Computed values

6H-SiC (0001)–V interface by r2SCAN with HSE06 band edges (remark: this method failed its lab check) → electron barrier 0.74 eV, hole barrier 2.17 eV
Fm-3m YB12 (100)/Pbca HfO2 (010) interface by r2SCAN+rVV10 with HSE06 band edges (remark: this method failed a lab check: a barrier's change between two metals on one substrate) → electron barrier 1.87 eV, hole barrier 4.14 eV
amorphous Ga0.8Si0.2O0.97N0.42 deposited on 4H-SiC by r2SCAN with hybrid band edges (remark: a learned potential made the glass; this method failed a lab check: barrier for electrons) → electron barrier -0.561 eV
amorphous Ca0.8B0.2O1.1 deposited on GaN by r2SCAN with hybrid band edges (remark: a learned potential made the glass; this method failed a lab check: barrier for electrons) → electron barrier 1.483 eV
β-Ga2O3 (100)–LaZn4 interface by r2SCAN with HSE06 band edges (remark: this method failed its lab check) → electron barrier 0.24 eV, hole barrier 3.95 eV
P6_3/mmc Ta4AlC3 (0001)/Fm-3m CaF2 (110) interface by r2SCAN+rVV10 with HSE06 band edges (remark: this method failed a lab check: a barrier's change between two metals on one substrate) → electron barrier 2.14 eV, hole barrier 7.35 eV
Er3Si5 on AlGaAs2(001) by r2SCAN with HSE06 band edges (remark: this method failed a lab check: a barrier's change between two contacts on one III–V crystal; this method failed a lab check: a barrier's change between two nitrides or other such compounds on Si or Ge; 4f levels left out) → electron barrier 0.407 eV, hole barrier 1.33 eV
P63/mmc La(0001) on Pnma CaH2(011) by r2SCAN+rVV10 with HSE06 band edges (remark: this method failed a lab check: a barrier's change between two metals on one substrate) → electron barrier 1.03 eV, hole barrier 3.10 eV
P2_1/c Pt5Se4 (001)/R3m BaTiO3 (11-20) interface by r2SCAN+rVV10 with HSE06 band edges (remark: this method failed a lab check: a barrier's change between two metals on one substrate) → electron barrier 1.15 eV, hole barrier 2.52 eV
Y3Si5 on AlSb(110) by r2SCAN with HSE06 band edges (remark: this method failed a lab check: a barrier's change between two contacts on one III–V crystal; this method failed a lab check: a barrier's change between two nitrides or other such compounds on Si or Ge) → electron barrier 0.93 eV, hole barrier 0.64 eV
Fm-3m Ag(110) on Fm-3m Li3Sb(110), fit 2 by r2SCAN+rVV10 with HSE06 band edges (remark: this method failed a lab check: a barrier's change between two metals on one substrate) → electron barrier 0.474 eV, hole barrier 0.554 eV
ZnO (000-1)–Sc interface by r2SCAN with HSE06 band edges (remark: this method failed its lab check) → electron barrier -0.34 eV, hole barrier 2.84 eV
Si (111)–C49-TiSi2 interface, with P segregated at the interface by r2SCAN with HSE06 band edges (remark: this method failed its lab check) → electron barrier 0.47 eV, hole barrier 0.65 eV
ZrSiTe–ML WSe2 interface by r2SCAN+rVV10 with HSE06 band edges (remark: this method failed a lab check: a barrier's change between two contacts, against spectra) → electron barrier 1.418 eV, hole barrier 0.332 eV
P6/mmm SrAg5(0001) on P63/mmc WS2(0001) by r2SCAN+rVV10 with HSE06 band edges (remark: this method failed a lab check: a barrier's change between two metals on one substrate) → electron barrier 0.361 eV, hole barrier 1.14 eV
amorphous Sn0.6Ta0.4O2.2 deposited on GaN by r2SCAN with hybrid band edges (remark: a learned potential made the glass; this method failed a lab check: barrier for electrons) → electron barrier 0.011 eV
amorphous PYO4 deposited on 4H-SiC by r2SCAN with hybrid band edges (remark: a learned potential made the glass; this method failed a lab check: barrier for electrons) → electron barrier 2.54 eV
I-4 Ni3P (100)/Pm-3m SrTiO3 (100) interface by r2SCAN+rVV10 with HSE06 band edges (remark: this method failed a lab check: a barrier's change between two metals on one substrate) → electron barrier 0.44 eV, hole barrier 2.90 eV
SiGe (100)–RhSn2 interface by r2SCAN with HSE06 band edges (remark: this method failed its lab check) → electron barrier 0.83 eV, hole barrier 0.21 eV
Fd-3m SrPd2 (110)/P-4m2 AlGaAs2 (112) [zincblende (110)] interface by r2SCAN+rVV10 with HSE06 band edges (remark: this method failed a lab check: a barrier's change between two metals on one substrate) → electron barrier 1.11 eV, hole barrier 0.64 eV
C2/m Ni3Sn4(001) on F-43m GaSb(100) by r2SCAN+rVV10 with HSE06 band edges (remark: this method failed a lab check: a barrier's change between two metals on one substrate) → electron barrier 0.591 eV, hole barrier 0.0236 eV
Fm-3m Co2MnSi (111)/C2/c LaNbO4 (22-1) interface by r2SCAN+rVV10 with HSE06 band edges (remark: this method failed a lab check: a barrier's change between two metals on one substrate) → electron barrier 1.24 eV, hole barrier 4.02 eV
SiGe (110)–ZrGe interface by r2SCAN with HSE06 band edges → electron barrier 0.58 eV, hole barrier 0.45 eV